DFT results

- Fm-3m Ni(111)/P6_422 TaSi2(0001): r²SCAN+rVV10 work per unit area to separate the interface into two free surfaces 5.04 J m⁻², minimum interfacial distance 2.27 angstrom, CPD 0.87 eV
- I4/mmm MoSi2(001) on Fdd2 Y3Ge5(011): r²SCAN+rVV10 work per unit area to separate the interface into two free surfaces 2.05 J m⁻², minimum interfacial distance 2.39 angstrom, CPD 0.409 eV
- P-3m1 Ta2C(0001)/P-3m1 BaMg2Sb2(0001): r²SCAN+rVV10 (remark: this method failed a lab check: work of separation) work per unit area to separate the interface into two free surfaces 2.12 J m⁻²
- P-62m Pd2Ge(10-10)/Fm-3m TaN(100): r²SCAN+rVV10 work per unit area to separate the interface into two free surfaces 2.19 J m⁻², minimum interfacial distance 2.25 angstrom, CPD 1.54 eV
- Fe(110)/YF3(010) (β-YF3 structure) interface: r²SCAN+rVV10 (remark: this method failed a lab check: a work of adhesion's change between two substrates) reversible work per unit area to separate the interface into two free surfaces 0.51 J m⁻², work of adhesion W_ad (at most 2γ_metal) 0.51 J m⁻², wetting angle θ 145 degrees
- P6_3/mmc PtSn(10-10)/Fm-3m CaO(100): r²SCAN+rVV10 (remark: this method failed a lab check: work of separation) work per unit area to separate the interface into two free surfaces 0.74 J m⁻²
- P6_3/mmc V2AlC(10-10)/P6_3mc AlN(10-10): r²SCAN+rVV10 (remark: this method failed a lab check: work of separation) work per unit area to separate the interface into two free surfaces 1.79 J m⁻²
- Pnnm FeP2(010)/Fddd RuAl2(101): r²SCAN+rVV10 work per unit area to separate the interface into two free surfaces 2.71 J m⁻², minimum interfacial distance 2.32 angstrom, potential step due to the interface dipole 0.466 eV
- Fm-3m Au(100) on Fm-3m BaS(100): r²SCAN+rVV10 (remark: this method failed a lab check: work of separation) work per unit area to separate the interface into two free surfaces 0.886 J m⁻²
- I4/mmm TiAl3(112)/P6_3/mmc Ru(10-11): r²SCAN+rVV10 work per unit area to separate the interface into two free surfaces 5.28 J m⁻², minimum interfacial distance 2.47 angstrom, CPD -0.778 eV
- I-42d CdSiAs2(101)/I-42d AgGaS2(101): r²SCAN+rVV10 reversible work per unit area to separate the interface into two free surfaces 0.68 J m⁻², minimum distance across the interface 2.40 angstrom, interface dipole barrier -1.31 eV
- Fm-3m Cs2GeF6(110) on P21/c As2Se3(010): r²SCAN+rVV10 work per unit area to separate the interface into two free surfaces 0.203 J m⁻², minimum interfacial distance 2.99 angstrom, potential step due to the interface dipole -0.0679 eV